Computed values

DFT (r2SCAN) gives Rb2W3O9(SeO3) (P63) a unit cell volume of 557.6 Å³ and a number of atoms in the cell of 36.
DFT (LDA) gives Te (C2) a unit cell volume of 185.4 Å³ and a number of atoms in the cell of 6.
r²SCAN+rVV10 gives Bi4As2Se3 (P-3m1) a unit cell volume (Z = 1) of 252.5 Å³.
DFT (r2SCAN) gives TiV4Ge3 (I4/mcm) a unit cell volume (Z = 4) of 464.0 Å³.
DFT (LDA) predicts that Rb2NbI6 (Fm-3m) has a unit cell volume of 1328 Å³, a number of atoms in the cell of 36 and a volume per atom of 36.90 Å³.
r²SCAN+SOC gives LaPdAl (P-6m2) a unit cell volume of 70.99 Å³, a number of atoms in the cell of 3 and a volume per atom of 23.66 Å³.
DFT (r2SCAN) gives IrPSe (Pmn21) a unit cell volume (Z = 2) of 102.6 Å³ and a volume per atom of 17.10 Å³.
DFT (PBEsol) gives LaAg2Al2 (I4/mmm) a unit cell volume (Z = 2) of 208.9 Å³.
DFT (PBEsol) gives BiTaO4 (C2/c) a unit cell volume of 313.1 Å³, a number of atoms in the cell of 24 and a volume per atom of 13.05 Å³.
rSCAN predicts that AsAlNP (Pmm2) has a unit cell volume (4 atoms) of 62.34 Å³.
GFN1-xTB (tight binding) predicts that Bi3SbTe6 (C2/m) has a unit cell volume of 1217 Å³ and a number of formula units Z of 4.
HISS predicts that Y5ScC4 (C2/m) has a unit cell volume of 412.8 Å³, a number of formula units Z of 2 and a volume per atom of 20.64 Å³.
hybrid DFT (HSE06) gives GdPd2Ga2Si (Cmmm) a unit cell volume of 205.1 Å³, a number of atoms in the cell of 12 and a volume per atom of 17.09 Å³.
WC gives Zn2PCl2 (C2/m) a unit cell volume of 409.3 Å³, a number of formula units Z of 4 and a volume per atom of 20.46 Å³.
BEEF-vdW gives FeB2 (R-3m) a unit cell volume (hexagonal axes) of 137.1 Å³ and a number of formula units Z of 6.
HSEsol gives Bi-IV (Cmce) a unit cell volume (16 atoms) of 488.4 Å³.
DFT (r2SCAN) gives alpha-Zn3P2 (P42/nmc) a unit cell volume of 731.6 Å³, a number of formula units Z of 8 and a volume per atom of 18.29 Å³.
DFT (r2SCAN) gives HfIr8 (I4/mmm) a unit cell volume (Z = 2) of 266.6 Å³ and a volume per atom of 14.81 Å³.
DFT (PBE) gives Ca2YH7 (Immm) a unit cell volume (Z = 2) of 225.6 Å³ and a volume per atom of 11.28 Å³.
PET-MAD-S 1.6 (machine-learned potential) gives ZnCd4SSe4 (Imm2) a unit cell volume of 535.6 Å³ and a number of atoms in the cell of 20.
SevenNet-0 (machine-learned potential) predicts that Zr3Te2Se (R32) has a unit cell volume (hexagonal axes) of 416.1 Å³, a number of formula units Z of 3 and a volume per atom of 23.11 Å³.
DFT (r2SCAN) gives Mn4PbAs2 (R-3m) a unit cell volume (hexagonal axes) of 413.3 Å³ and a number of atoms in the cell of 21.
DFT (PBEsol) predicts that Hf2ZrSe6 (Immm) has a unit cell volume (Z = 2) of 404.0 Å³.
DFT (LDA) predicts that SnBiSbS4 (R3m) (remark: doubtful: it relaxed to a cell whose proportions differ from the given one's by over 8%) has a unit cell volume (hexagonal axes, 21 atoms) of 480.0 Å³.
optB88-vdW gives InAlPBi (Pmc21) a unit cell volume (8 atoms) of 232.4 Å³.
DFT (PBEsol) gives Cu2MnSn (Cmcm) a unit cell volume of 227.2 Å³ and a number of atoms in the cell of 16.
PET-MAD-S 1.6+D3(BJ) (machine-learned potential) gives CaPbF4 (P4/nmm) a unit cell volume of 183.3 Å³, a number of formula units Z of 2 and a volume per atom of 15.27 Å³.
DFT (PBEsol) gives WCo12 (Im-3) a unit cell volume of 289.9 Å³, a number of formula units Z of 2 and a volume per atom of 11.15 Å³.
PET-OMat-S (machine-learned potential) predicts that VO2(R) (remark: doubtful: it relaxed to a cell whose proportions differ from the given one's by over 8%) has a unit cell volume (Z = 2) of 61.82 Å³.
DFT (PBEsol) predicts that YAu2Zn3 (P6/mmm) has a unit cell volume (6 atoms) of 105.1 Å³ and a volume per atom of 17.51 Å³.
MACE-MPA-0 (machine-learned potential) gives PtCo3GeSi3 (Pm) a unit cell volume (Z = 1) of 103.8 Å³ and a volume per atom of 12.98 Å³.
LAK gives Y6Al2C (Fm-3m) a unit cell volume of 937.4 Å³ and a number of atoms in the cell of 36.